C$_{14}$H$_{16}$N$_{6}$NiO$_{4}$S$_{2}$ [No. 2] was studied in r2SCAN+rVV10 shifted to the HSE06 gap, where its zero-frequency electronic refractive index equals 1.78, its ε$_{∞}$ equals 3.17, its optical constant n at 589 nm equals 1.82, its long-wavelength birefringence equals 0.210, its birefringence at a wavelength of 589 nm equals 0.230 and its V$_{d}$ equals 27.
Ba6 N2 Te3 [No. 167] was studied in r2SCAN+rVV10 shifted to the HSE06 gap, where its zero-frequency electronic refractive index equals 2.45, its ε$_{∞}$ equals 6.00, its optical constant n at 589 nm equals 2.70, its long-wavelength birefringence equals 0.003, its birefringence at a wavelength of 589 nm equals 0.001 and its direct absorption onset at α = 1 μm⁻¹ equals 2.59 eV.
mercuric sulfate (HgSO$_{4}$) [No. 31] was studied in r2SCAN shifted to the HSE06 gap, where its zero-frequency electronic refractive index equals 1.84, its ε$_{∞}$ equals 3.39, its optical constant n at 589 nm equals 1.88, its long-wavelength birefringence equals 0.076, its birefringence at a wavelength of 589 nm equals 0.089 and its V$_{d}$ equals 33. In experiments on it, the refractive index is 1.81 (at 589 nm, middle principal value).
Within r2SCAN shifted to the HSE06 gap, strontium silver oxide (SrAgO$_{2}$) [No. 12] is found to have a zero-frequency electronic refractive index of 2.82, an ε$_{∞}$ of 7.97, an optical constant n at 589 nm of 2.85, a long-wavelength birefringence of 1.406, a birefringence at a wavelength of 589 nm of 1.723 and a direct absorption onset at α = 1 μm⁻¹ of 1.65 eV.
lead bismuth sulfide (PbBi$_{6}$S$_{10}$) [No. 166] was studied in r2SCAN shifted to the HSE06 gap + spin-orbit coupling, where its zero-frequency electronic refractive index equals 3.89, its ε$_{∞}$ equals 15.1, its optical constant n at 589 nm equals 4.75, its long-wavelength birefringence equals 0.295, its birefringence at a wavelength of 589 nm equals 0.660 and its direct absorption onset at α = 1 μm⁻¹ equals 0.80 eV.
lithium barium thorium sulfide (Li$_{2}$Ba$_{2}$ThS$_{5}$) [No. 12] was studied in r2SCAN+rVV10 shifted to the HSE06 gap, where its zero-frequency electronic refractive index equals 2.24, its ε$_{∞}$ equals 5.00, its optical constant n at 589 nm equals 2.34, its long-wavelength birefringence equals 0.092, its birefringence at a wavelength of 589 nm equals 0.106 and its V$_{d}$ equals 16.
Within r2SCAN+rVV10 shifted to the HSE06 gap, Cs2AgNpI6 [P-3m1] is found to have a zero-frequency electronic refractive index of 1.96, an ε$_{∞}$ of 3.84, an optical constant n at 589 nm of 2.02, a long-wavelength birefringence of 0.020, a birefringence at a wavelength of 589 nm of 0.026 and a V$_{d}$ of 21.
sodium plutonium sulfide (NaPuS$_{2}$) [No. 166] was studied in r2SCAN shifted to the HSE06 gap, where its zero-frequency electronic refractive index equals 2.31, its ε$_{∞}$ equals 5.34, its optical constant n at 589 nm equals 2.55, its long-wavelength birefringence equals 0.324, its birefringence at a wavelength of 589 nm equals 0.557 and its direct absorption onset at α = 1 μm⁻¹ equals 2.34 eV.
strontium silver tin fluoride (SrAg$_{2}$SnF$_{8}$) [No. 10] was studied in r2SCAN shifted to the HSE06 gap, where its zero-frequency electronic refractive index equals 1.56, its ε$_{∞}$ equals 2.42, its optical constant n at 589 nm equals 1.57, its long-wavelength birefringence equals 0.016, its birefringence at a wavelength of 589 nm equals 0.015 and its V$_{d}$ equals 51.
Within r2SCAN+rVV10 shifted to the HSE06 gap, K3BiPu2Te6 [C2/m] is found to have a zero-frequency electronic refractive index of 2.53, an ε$_{∞}$ of 6.38, an optical constant n at 589 nm of 2.79, a long-wavelength birefringence of 0.238, a birefringence at a wavelength of 589 nm of 0.441 and a direct absorption onset at α = 1 μm⁻¹ of 2.15 eV.
lithium thallium chromium bromide (Li$_{3}$Tl$_{3}$CrBr$_{8}$) [No. 12] was studied in r2SCAN+U+rVV10 shifted to the HSE06 gap, where its zero-frequency electronic refractive index equals 2.00, its ε$_{∞}$ equals 4.01, its optical constant n at 589 nm equals 2.09, its long-wavelength birefringence equals 0.110, its birefringence at a wavelength of 589 nm equals 0.118 and its direct absorption onset at α = 1 μm⁻¹ equals 2.27 eV.
Within r2SCAN shifted to the HSE06 gap, beta-lithium metatitanate is found to have a zero-frequency electronic refractive index of 2.06, an ε$_{∞}$ of 4.23, an optical constant n at 589 nm of 2.11, a long-wavelength birefringence of 0.117, a birefringence at a wavelength of 589 nm of 0.132 and a V$_{d}$ of 27.
Within r2SCAN shifted to the HSE06 gap, Ca3TeO6 [P21/c] is found to have a zero-frequency electronic refractive index of 1.82, an ε$_{∞}$ of 3.30, an optical constant n at 589 nm of 1.84, a long-wavelength birefringence of 0.017, a birefringence at a wavelength of 589 nm of 0.018 and a V$_{d}$ of 51.
beryllium antimonide (BeSb$_{2}$) [No. 15] was studied in r2SCAN+rVV10 shifted to the HSE06 gap, where its zero-frequency electronic refractive index equals 3.73, its ε$_{∞}$ equals 13.9, its optical constant n at 589 nm equals 4.41, its long-wavelength birefringence equals 0.047, its birefringence at a wavelength of 589 nm equals 0.124 and its direct absorption onset at α = 1 μm⁻¹ equals 0.78 eV.
Within r2SCAN shifted to the HSE06 gap, RbSeO2F [P21/m] is found to have a zero-frequency electronic refractive index of 1.61, an ε$_{∞}$ of 2.60, an optical constant n at 589 nm of 1.64, a long-wavelength birefringence of 0.163, a birefringence at a wavelength of 589 nm of 0.176 and a V$_{d}$ of 37.
Within r2SCAN shifted to the HSE06 gap, Ce1 Na1 P2 S6 [No. 2] is found to have a zero-frequency electronic refractive index of 2.06, an ε$_{∞}$ of 4.26, an optical constant n at 589 nm of 2.11, a long-wavelength birefringence of 0.153, a birefringence at a wavelength of 589 nm of 0.163 and a V$_{d}$ of 33.
Within r2SCAN+U shifted to the HSE06 gap, Na2NiMn2O6 [C2/m] is found to have a zero-frequency electronic refractive index of 2.17, an ε$_{∞}$ of 4.73, an optical constant n at 589 nm of 2.29, a long-wavelength birefringence of 0.281, a birefringence at a wavelength of 589 nm of 0.339 and a V$_{d}$ of 13.
Within r2SCAN+rVV10 shifted to the HSE06 gap, BaAgTaS4 [P21/m] is found to have a zero-frequency electronic refractive index of 2.43, an ε$_{∞}$ of 5.89, an optical constant n at 589 nm of 2.60, a long-wavelength birefringence of 0.125, a birefringence at a wavelength of 589 nm of 0.157 and a V$_{d}$ of 9.6.
Bi2 I1 O4 Yb1 [No. 123] was studied in r2SCAN shifted to the HSE06 gap, where its zero-frequency electronic refractive index equals 2.29, its ε$_{∞}$ equals 5.26, its optical constant n at 589 nm equals 2.39, its long-wavelength birefringence equals 0.067, its birefringence at a wavelength of 589 nm equals 0.083 and its direct absorption onset at α = 1 μm⁻¹ equals 3.27 eV.
Within r2SCAN+rVV10 shifted to the HSE06 gap, C$_{18}$H$_{11}$BrCl$_{2}$N$_{2}$O [No. 2] is found to have a zero-frequency electronic refractive index of 1.88, an ε$_{∞}$ of 3.54, an optical constant n at 589 nm of 1.97, a long-wavelength birefringence of 0.336, a birefringence at a wavelength of 589 nm of 0.445 and a V$_{d}$ of 11.
mercury(II) hydroxide fluoride (Hg(OH)F) [No. 19] was studied in r2SCAN shifted to the HSE06 gap, where its zero-frequency electronic refractive index equals 1.82, its ε$_{∞}$ equals 3.30, its optical constant n at 589 nm equals 1.86, its long-wavelength birefringence equals 0.122, its birefringence at a wavelength of 589 nm equals 0.127 and its V$_{d}$ equals 25.
iron protactinium titanium oxide (Fe$_{2}$PaTiO$_{6}$) [No. 1] was studied in r2SCAN+U shifted to the HSE06 gap, where its zero-frequency electronic refractive index equals 2.18, its ε$_{∞}$ equals 4.73, its optical constant n at 589 nm equals 2.31, its long-wavelength birefringence equals 0.079, its birefringence at a wavelength of 589 nm equals 0.153 and its direct absorption onset at α = 1 μm⁻¹ equals 2.22 eV.
Within r2SCAN shifted to the HSE06 gap, barium antimonate (BaSb$_{2}$O$_{6}$) [No. 70] is found to have a zero-frequency electronic refractive index of 1.82, an ε$_{∞}$ of 3.31, an optical constant n at 589 nm of 1.85, a long-wavelength birefringence of 0.026, a birefringence at a wavelength of 589 nm of 0.027 and a V$_{d}$ of 40.
Within r2SCAN+rVV10 shifted to the HSE06 gap, cesium phosphide (Cs$_{2}$P$_{3}$) [No. 70] is found to have a zero-frequency electronic refractive index of 2.45, an ε$_{∞}$ of 5.99, an optical constant n at 589 nm of 3.28, a long-wavelength birefringence of 0.555, a birefringence at a wavelength of 589 nm of 2.104 and a direct absorption onset at α = 1 μm⁻¹ of 1.90 eV.